formula, space group, theory, cell volume (Z = 4) [Å³], volume per atom [Å³]
monoclinic GeIrSe, P2₁/c, r²SCAN+rVV10, 214.0, 17.83